DFT (r2SCAN) run on ScCu9In2 (R-3m) finished: magnitude of the In quadrupole coupling constant = 12.2 MHz, highest NQR transition frequency for In = 2.03 MHz